* barium ruthenium osmium oxide Ba₃Ru₂OsO₉ (R3̄m): r2SCAN meta-GGA E_hull 11 meV per atom, crystal binding energy relative to isolated atoms 5.51 eV atom⁻¹, density of states at the Fermi level 0.19 per eV per atom, unrenormalized Sommerfeld coefficient γ0 6.9 mJ/(mol K²), mass per unit volume 7.52 g/cm3, heat of formation with spin-orbit effects included -2.020 eV atom⁻¹